DFT results

orthorhombic TlAl₃Te₅ (Cmcm, #63) was studied in r2SCAN+rVV10, where its crystal density equals 5.24 g/cm3, its energy relative to competing phases equals 44 meV/atom and its atomization energy per atom equals 3.39 eV atom⁻¹.
Within PBE+D3(BJ), a 2D sheet of rhombohedral SnSb₂Se₂Te₂ (R3m, #160) (2 layers) is found to have an energy of cleavage of 0.52 J m⁻².
rhombohedral GaIn₃N₄ (R3̄m, #166) was studied in DFT-PBEsol, where its crystal density equals 8.284 g/cm3, its mean nearest-neighbour (NN) spacing equals 2.258 Å, its length of lattice vector a equals 3.215 Å, its c equals 31.59 Å and its In-site bond length averaged over the 6 nearest neighbours equals 2.307 Å.
Within DFT-r2SCAN, tetragonal Mg₄TeSe₃ (I4̄2m, #121) is found to have a high-frequency dielectric constant ε∞ (r2SCAN) of 4.47.